First-principles data

Q: What does r²SCAN give for Hf3Fe4Ge4 [Immm]?
A: The energy above the hull (EAH) is 57 meV atom⁻¹, the cohesive energy per atom is 5.25 eV per atom, the density of states at the Fermi level is 0.41 per eV per atom, the γ_bare is 10.7 mJ/(mol K²), the mass per unit volume is 10.28 g/cm^3 and the heat of formation with spin-orbit effects included is -0.410 eV per atom.